Computed values

Crystal	Space group	Method	Shortest S–S distance [Å]	Minimum niobium–sulfur bond distance d$_{min}$ [Å]	Minimum vanadium–sulfur bond distance d$_{min}$ [Å]
Nb5V3S20	Cm	r2SCAN+rVV10	2.05	2.30	2.31